First-principles data

Na3Mn3Ge2Te8 (space group R-3m); r2SCAN; density: 4.98 g/cm3; signed distance to the hull of all other phases (positive above): 25 meV per atom; E_coh: 3.00 eV atom⁻¹; density of states at the Fermi level: 0.10 per eV per atom
rock-salt PbTe (space group Fm-3m); PBEsol; density: 8.341 g/cm3; mean nearest-neighbor separation: 3.218 Å; unit cell dimension a: 6.436 Å; average distance from the Te site to its 6 nearest neighbors: 3.218 Å [observed: density 8.2459 g/cm³ (altaite, 298 K, X-ray), a = 6.46 Å (single crystal, 300 K)]
K2ZrSnTe5 (space group P-1); r²SCAN+rVV10; density: 4.86 g/cm3; signed distance to the hull of all other phases (positive above): 69 meV per atom; E_coh: 3.49 eV atom⁻¹
LiVO(PO4) (space group P1); r²SCAN+U+rVV10; density: 3.36 g/cm3; signed distance to the hull of all other phases (positive above): -27 meV per atom
Th2ReTcAl2 (space group Cm); r²SCAN+rVV10; density: 11.21 g/cm3; signed distance to the hull of all other phases (positive above): 41 meV per atom; E_coh: 6.14 eV atom⁻¹; density of states at the Fermi level: 0.74 per eV per atom
BaAuPb (space group P63/mmc); r2SCAN; density: 9.10 g/cm3; E_coh: 3.45 eV atom⁻¹; density of states at the Fermi level: 0.46 per eV per atom
ZnAu2Br3Cl (space group Ima2); r²SCAN+rVV10; density: 6.27 g/cm3; signed distance to the hull of all other phases (positive above): 105 meV per atom; E_coh: 2.63 eV atom⁻¹
Mn2PtAl (space group I4/mmm); r2SCAN; density: 9.36 g/cm3; signed distance to the hull of all other phases (positive above): 107 meV per atom; E_coh: 4.45 eV atom⁻¹; density of states at the Fermi level: 0.39 per eV per atom